BaNiIr2 [R-3m] by r2SCAN meta-GGA => unit cell volume (hexagonal axes) 275.4 Å³, number of atoms in the cell 12
orthorhombic AlGaZn2Ca [Imm2] by r2SCAN meta-GGA => volume of the conventional unit cell (10 atoms) 188.6 Å³
NbIrSn [F-43m] by GGA-PBEsol => volume of the unit cell (12 atoms) 234.2 Å³
CuS [P42/mmc] by DFT-LDA => unit cell volume 68.06 Å³, number of formula units Z 2
SrAl2TiO6 [R32] by DFT-LDA => conventional cell volume (hexagonal axes, Z = 3) 292.7 Å³, volume per atom 9.756 Å³
orthorhombic CoTeO3 [Pnma] by HSE06 hybrid DFT (remark: not the ground state) => cell volume V 242.3 Å³, number of atoms in the cell 20
trigonal WMoC2 [P-3m1] by DFT-LDA => unit cell volume 40.63 Å³, number of atoms in the cell 4
tetragonal GaRh2Na2As [P4mm] by r2SCAN meta-GGA => cell volume (6 atoms) 117.0 Å³